DFT results

Crystal & Symmetry & Method & Result \\
\hline
LuTaSe$_{4}$ & C2/c, no. 15 & HSE06 & unit cell volume (Z = 4) 581.8 Å³ \\
Ti2Mo2SeTe7 & P3m1 & LDA & unit cell volume 291.8 Å³; number of formula units Z 1 \\
Sn$_{3}$Pb$_{2}$Si$_{3}$ & P3m1, no. 156 & HSE06 & unit cell volume 242.1 Å³; number of formula units Z 1 \\
iron oxybromide & Pmmn, no. 59 & r2SCAN+rVV10 & unit cell volume 106.6 Å³; number of formula units Z 2 \\
HfTaNb2Ge2 & I4mm & PBEsol & unit cell volume 207.4 Å³; number of atoms in the cell 12; volume per atom 17.29 Å³ \\
GeTi$_{3}$O$_{8}$ & P2/m, no. 10 & PBEsol & unit cell volume 121.7 Å³; number of atoms in the cell 12 \\
HfZrSe$_{2}$Te$_{2}$ & C2/m, no. 12 & optB88-vdW & unit cell volume 352.0 Å³; number of formula units Z 2; volume per atom 29.34 Å³ \\
Cu2ZrRuO6 & P2/m & r2SCAN & unit cell volume 119.7 Å³; number of formula units Z 1; volume per atom 11.97 Å³ \\
Ba3PtO & P3m1 & r2SCAN+rVV10 & unit cell volume (5 atoms) 170.9 Å³ \\
ScZrRu$_{3}$Ni$_{3}$ & P$\bar{4}$m2, no. 115 & LDA & unit cell volume (8 atoms) 106.6 Å³ \\
RuCoAl$_{2}$ & P4/mmm, no. 123 & PBEsol & unit cell volume 49.18 Å³; number of atoms in the cell 4; volume per atom 12.29 Å³ \\
ordered Sn$_{0.25}$Si$_{0.25}$Ge$_{0.5}$ & R3m, no. 160 & PET-MAD-S 1.6 (machine-learned potential) & unit cell volume (hexagonal axes, 12 atoms) 300.0 Å³ \\
VGe & P2$_{1}$3, no. 198 & r2SCAN-L & unit cell volume (Z = 4) 114.7 Å³ \\
VCu3P2 & P21/m & r2SCAN+rVV10 & unit cell volume (Z = 2) 156.6 Å³ \\
Co$_{7}$Pt & Fmm2, no. 42 & PET-OMat-S (machine-learned potential) & unit cell volume (Z = 4) 369.2 Å³ \\
AcNbO$_{4}$ & I$\bar{4}$, no. 82 & r2SCAN+rVV10 & unit cell volume (Z = 10) 911.4 Å³; volume per atom 15.19 Å³ \\